Computed values

We ran DFT-r2SCAN on a neutral vacant Mg site (Va_Mg) in orthorhombic BiMg2O6V (Cmcm) (Mg-rich chemical potentials) and found that its ΔM_tot is 0.0 μ_B. When monoclinic AlH2N (Cm) (at the lattice parameters of GaNH2) is calculated with PBEsol+D3, the theoretical band gap is 3.85 eV.